DFT results

Within HSE06, CsBaSb [P4/nmm] is found to have a cell volume V of 320.7 Å³ and a number of atoms in the cell of 6.